{"formula": "tetragonal Fe5NbHf2B2", "sg": "P4/mbm, No. 127", "xc": "r2SCAN", "E_form [eV per atom]": -0.25}
{"formula": "tetragonal InIrTi2", "sg": "P4/mmm, No. 123", "xc": "r2SCAN", "G [GPa]": 83.6, "Young's modulus [GPa]": 210, "Poisson's ratio": 0.25, "mass per unit volume [g/cc]": 9.78, "inverse volume compressibility [GPa]": 140, "elastic anisotropy (universal index)": 0.22}
{"formula": "monoclinic Zn2PdLa2", "sg": "C2/m, No. 12", "xc": "r2SCAN", "Zn 3d orbital occupancy per atom": 9.9, "zinc 3d band centre (filled states only, Fermi level at zero) [eV]": -7.31}
{"formula": "Sr3Pt2Sn3", "sg": "Cmcm", "xc": "r2SCAN", "bulk modulus [GPa]": 55}